{"formula": "Pt4Ni9Ti11", "sg": "C2/c, no. 15", "xc": "r2SCAN", "cell volume (Z = 4) [Å³]": 1329}
{"formula": "Ga2ZrGe", "sg": "I4/mmm, no. 139", "xc": "PBEsol", "cell volume (8 atoms) [Å³]": 135.6, "volume per atom [Å³]": 16.95}